Simulation summary

KBaAmO4 (I4mm) by r²SCAN → 3p orbital population per K atom (occupied states) 5.9, occupied K 3p band center relative to the valence band maximum -12.81 eV, 5p orbital population per Ba atom (occupied states) 5.9, occupied Ba 5p band center relative to the valence band maximum -11.62 eV, 6d orbital population per Am atom (occupied states) 1.6, occupied Am 6d band center relative to the valence band maximum -3.32 eV
Cs2PdI2Br4 (I4/mmm) by r2SCAN+rVV10 → 4p orbital population per Br atom (occupied states) 5.5, occupied Br 4p band center relative to the valence band maximum -1.96 eV
ZrRh4Zn2Ge (P4/mmm) by r²SCAN → 4s orbital population per Ge atom (occupied states) 1.4, DOS-weighted average of E − EF over occupied Ge 4s states -10.15 eV, 4p orbital population per Ge atom (occupied states) 3.0, DOS-weighted average of E − EF over occupied Ge 4p states -4.74 eV
MgAg4Au2 (P1) by r²SCAN → 4d orbital population per Ag atom (occupied states) 9.9, DOS-weighted average of E − EF over occupied Ag 4d states -4.89 eV, 5d orbital population per Au atom (occupied states) 9.8, DOS-weighted average of E − EF over occupied Au 5d states -4.52 eV
Li2CaCeS4 (P2/m) by r²SCAN → 5d orbital population per Ce atom (occupied states) 2.2, 4f orbital population per Ce atom (occupied states) 1.0, occupied Ce 4f band center relative to the valence band maximum -0.75 eV, 3p orbital population per S atom (occupied states) 4.9, occupied S 3p band center relative to the valence band maximum -1.41 eV
Nb2Zn (P42/mnm) by r²SCAN → 4d orbital population per Nb atom (occupied states) 4.5, DOS-weighted average of E − EF over occupied Nb 4d states -1.80 eV, 3d orbital population per Zn atom (occupied states) 9.9, DOS-weighted average of E − EF over occupied Zn 3d states -7.16 eV
Sr2Rh2Al (C2/c) by r²SCAN → 4d orbital population per Rh atom (occupied states) 8.8, DOS-weighted average of E − EF over occupied Rh 4d states -1.90 eV, 3p orbital population per Al atom (occupied states) 2.1, DOS-weighted average of E − EF over occupied Al 3p states -2.61 eV
C10H12FeN6O2PdS4 (P-1) by r2SCAN+rVV10 → 2p orbital population per O atom (occupied states) 4.6, occupied O 2p band center relative to the valence band maximum -5.92 eV, 2p orbital population per N atom (occupied states) 3.5, occupied N 2p band center relative to the valence band maximum -5.45 eV, 1s orbital population per H atom (occupied states) 0.6, occupied H 1s band center relative to the valence band maximum -6.78 eV
La3Pt2AgIn3 (P-62m) by r²SCAN → 5d orbital population per La atom (occupied states) 2.1, DOS-weighted average of E − EF over occupied La 5d states -2.41 eV, 4f orbital population per La atom (occupied states) 0.2, DOS-weighted average of E − EF over occupied La 4f states -1.79 eV, 5d orbital population per Pt atom (occupied states) 8.9, DOS-weighted average of E − EF over occupied Pt 5d states -3.19 eV
BaSrGa2Si2 (P63/mmc) by r²SCAN → 5p orbital population per Ba atom (occupied states) 6.0, DOS-weighted average of E − EF over occupied Ba 5p states -13.84 eV, 4s orbital population per Ga atom (occupied states) 1.1, DOS-weighted average of E − EF over occupied Ga 4s states -7.53 eV, 4p orbital population per Ga atom (occupied states) 2.7, DOS-weighted average of E − EF over occupied Ga 4p states -3.22 eV
SrPdAl6 (P4/mmm) by r²SCAN → 4d orbital population per Pd atom (occupied states) 9.3, DOS-weighted average of E − EF over occupied Pd 4d states -4.34 eV, 3p orbital population per Al atom (occupied states) 2.3, DOS-weighted average of E − EF over occupied Al 3p states -3.07 eV
WPd6Au (P4/mmm) by r²SCAN → 5d orbital population per W atom (occupied states) 4.6, DOS-weighted average of E − EF over occupied W 5d states -3.65 eV, 4d orbital population per Pd atom (occupied states) 9.3, DOS-weighted average of E − EF over occupied Pd 4d states -3.12 eV, 5d orbital population per Au atom (occupied states) 9.7, DOS-weighted average of E − EF over occupied Au 5d states -4.04 eV
LaCoP (I41md) by r²SCAN → 5d orbital population per La atom (occupied states) 2.2, 4f orbital population per La atom (occupied states) 0.2, DOS-weighted average of E − EF over occupied La 4f states -1.99 eV, 3d orbital population per Co atom (occupied states) 7.8, DOS-weighted average of E − EF over occupied Co 3d states -2.24 eV, 3p orbital population per P atom (occupied states) 3.9
C26H38N6Ni (C2/m) by r2SCAN+rVV10 → 2p orbital population per C atom (occupied states) 2.9, occupied C 2p band center relative to the valence band maximum -5.07 eV
CsCu2Mn3Te6 (C2/m) by r2SCAN+rVV10 → 5s orbital population per Te atom (occupied states) 1.9, DOS-weighted average of E − EF over occupied Te 5s states -11.45 eV, 5p orbital population per Te atom (occupied states) 4.7, DOS-weighted average of E − EF over occupied Te 5p states -2.96 eV
KAcTe2 (P63/mmc) by r2SCAN+rVV10 → 3p orbital population per K atom (occupied states) 6.0, occupied K 3p band center relative to the valence band maximum -13.43 eV, 6d orbital population per Ac atom (occupied states) 1.8, 5f orbital population per Ac atom (occupied states) 0.4, occupied Ac 5f band center relative to the valence band maximum -1.74 eV, 5s orbital population per Te atom (occupied states) 1.7
CaNi2Cu3 (P6/mmm) by r²SCAN → 3d orbital population per Ni atom (occupied states) 9.1, DOS-weighted average of E − EF over occupied Ni 3d states -1.23 eV, 3d orbital population per Cu atom (occupied states) 9.8, DOS-weighted average of E − EF over occupied Cu 3d states -3.02 eV
NiSn2F6 (C2/c) by r2SCAN+U → 3d orbital population per Ni atom (occupied states) 8.1, occupied Ni 3d band center relative to the valence band maximum -2.67 eV, 5s orbital population per Sn atom (occupied states) 1.8, occupied Sn 5s band center relative to the valence band maximum -3.17 eV, 5p orbital population per Sn atom (occupied states) 0.8, occupied Sn 5p band center relative to the valence band maximum -3.68 eV
LaRhAuSn2 (P4/nmm) by r²SCAN → 5d orbital population per Au atom (occupied states) 9.6, DOS-weighted average of E − EF over occupied Au 5d states -4.81 eV, 5s orbital population per Sn atom (occupied states) 1.4, DOS-weighted average of E − EF over occupied Sn 5s states -7.73 eV, 5p orbital population per Sn atom (occupied states) 2.7, DOS-weighted average of E − EF over occupied Sn 5p states -2.93 eV
Sr2ZrPt4Sn3 (P-4m2) by r²SCAN → 5p orbital population per Sn atom (occupied states) 3.0, DOS-weighted average of E − EF over occupied Sn 5p states -3.27 eV
TiPtIn (P-62m) by r²SCAN → 5p orbital population per In atom (occupied states) 2.5, DOS-weighted average of E − EF over occupied In 5p states -3.48 eV
WO2IBr (Cc) by r2SCAN+rVV10 → 5d orbital population per W atom (occupied states) 3.4, occupied W 5d band center relative to the valence band maximum -4.98 eV, 2p orbital population per O atom (occupied states) 4.7, occupied O 2p band center relative to the valence band maximum -4.72 eV, 5p orbital population per I atom (occupied states) 5.1, occupied I 5p band center relative to the valence band maximum -1.73 eV
KLaCdO3 (P21/m) by r²SCAN → 4d orbital population per Cd atom (occupied states) 10, occupied Cd 4d band center relative to the valence band maximum -6.49 eV, 2p orbital population per O atom (occupied states) 5.0, occupied O 2p band center relative to the valence band maximum -1.19 eV
Ca5Pt2Sb (I4/mcm) by r²SCAN → 5d orbital population per Pt atom (occupied states) 9.5, DOS-weighted average of E − EF over occupied Pt 5d states -3.08 eV, 5s orbital population per Sb atom (occupied states) 1.8, DOS-weighted average of E − EF over occupied Sb 5s states -9.45 eV, 5p orbital population per Sb atom (occupied states) 4.9, DOS-weighted average of E − EF over occupied Sb 5p states -2.59 eV
Y12Co6Pb (Im-3) by r²SCAN → 6p orbital population per Pb atom (occupied states) 3.3, DOS-weighted average of E − EF over occupied Pb 6p states -2.02 eV
AuSbO3 (C2/m) by r²SCAN → 5d orbital population per Au atom (occupied states) 9.5, DOS-weighted average of E − EF over occupied Au 5d states -2.90 eV, 5s orbital population per Sb atom (occupied states) 0.7, DOS-weighted average of E − EF over occupied Sb 5s states -10.45 eV, 5p orbital population per Sb atom (occupied states) 1.1, DOS-weighted average of E − EF over occupied Sb 5p states -6.96 eV
Sm2Ru5Ga9 (I4/mmm) by r²SCAN → 5d orbital population per Sm atom (occupied states) 2.4, DOS-weighted average of E − EF over occupied Sm 5d states -3.04 eV, 4d orbital population per Ru atom (occupied states) 7.4, DOS-weighted average of E − EF over occupied Ru 4d states -2.48 eV, 4s orbital population per Ga atom (occupied states) 1.0, DOS-weighted average of E − EF over occupied Ga 4s states -7.31 eV
Y2Ni3IrSi4 (P-4m2) by r²SCAN → 3p orbital population per Si atom (occupied states) 3.0, DOS-weighted average of E − EF over occupied Si 3p states -3.97 eV
YFeRuP2 (I-4m2) by r²SCAN → 4d orbital population per Y atom (occupied states) 2.2, DOS-weighted average of E − EF over occupied Y 4d states -3.43 eV, 3d orbital population per Fe atom (occupied states) 7.1, DOS-weighted average of E − EF over occupied Fe 3d states -1.89 eV, 4d orbital population per Ru atom (occupied states) 7.5, DOS-weighted average of E − EF over occupied Ru 4d states -3.54 eV
ScPdAgIn (F-43m) by r²SCAN → 3d orbital population per Sc atom (occupied states) 1.8, DOS-weighted average of E − EF over occupied Sc 3d states -2.20 eV, 4d orbital population per Pd atom (occupied states) 9.3, DOS-weighted average of E − EF over occupied Pd 4d states -3.21 eV, 4d orbital population per Ag atom (occupied states) 9.7, DOS-weighted average of E − EF over occupied Ag 4d states -5.55 eV
PbZrCl6 (C2/m) by r2SCAN+rVV10 → 6s orbital population per Pb atom (occupied states) 2.0, occupied Pb 6s band center relative to the valence band maximum -5.87 eV, 6p orbital population per Pb atom (occupied states) 1.2, 4d orbital population per Zr atom (occupied states) 2.4, 3p orbital population per Cl atom (occupied states) 5.4, occupied Cl 3p band center relative to the valence band maximum -1.78 eV
RbK3Cr2O8 (P-3m1) by r²SCAN → 4p orbital population per Rb atom (occupied states) 6.0, occupied Rb 4p band center relative to the valence band maximum -8.47 eV, 3p orbital population per K atom (occupied states) 6.0, occupied K 3p band center relative to the valence band maximum -11.49 eV, 3d orbital population per Cr atom (occupied states) 3.9, occupied Cr 3d band center relative to the valence band maximum -3.24 eV